Calculated properties

At the MACE-MPA-0 (machine-learned potential) level, Pd4InGaAl4 [C2/m] (at 6 GPa) (remark: without LO-TO splitting) shows an ω<sub>max</sub>(Γ) of 340 cm-1.
At the r2SCAN level, Na<sub>2</sub>Se<sub>3</sub> [Pnma, orthorhombic] shows a m*<sub>h</sub>,∥c of 1.4 m₀, an effective mass of holes in the a direction of 1.7 m₀ and a m<sub>h</sub>* along b of 2.8 m₀.
According to RPBE, the (001) surface of Ti2Mo [I4/mmm] has a hydrogen adsorption energy calculated with the RPBE functional of -0.66 eV, a ΔE_OH* (RPBE) of -1.515 eV and a ΔE(*H) − ΔE(*OH) (GGA-RPBE) of 0.85 eV.
At the r²SCAN and r²SCAN+rVV10 level, Ag<sub>2</sub>In<sub>2</sub>Te<sub>3</sub>Se [C2, monoclinic] shows a highest LO frequency of the IR-active modes of 209 cm-1.